Simulation summary

crystal  functional  free energy of segregation to grain boundaries [eV]  segregation energy at the deepest site [eV]  volume added per dissolved atom [Å³]
Cd in Co at 700 K  r²SCAN  -0.892  -1.333  8.011
Al alloyed with Pd (T = 600 K)  r²SCAN  -0.352  -0.528  -3.66
Ni alloyed with H (T = 600 K)  r²SCAN  -0.286  -0.306  2.16